Calculated properties

| formula | space group | case | functional | remark | net spin moment [μB per atom] |
|---|---|---|---|---|---|
| monoclinic Ag2Al2TeSe3 | C2 | - | r2SCAN+rVV10 | - | 0.0 |
| AcRhAsN | P4/nmm | - | DFT-r2SCAN | - | 0.1 |
| orthorhombic Fe5Sn2Si | Cmmm | -1.5% strain applied along the [010] axis | DFT-HSE06 | not the ground state; doubtful: the run may have ended in a false, metastable or unconverged electronic or spin state | 1.2 |
| monoclinic Ta4Ni3P4 | Pm | - | DFT-r2SCAN | - | 0.0 |
| TiAu4Zn5 | P4/mmm | - | DFT-r2SCAN | - | 0.1 |
| monoclinic La3Mn4AmO12 | Pm | - | r2SCAN+U | - | 0.5 |
| triclinic K2NaGeF8 | P-1 | - | DFT-r2SCAN | - | 0.1 |
| hexagonal FeNiSi | P-62m | - | DFT-r2SCAN | - | 0.0 |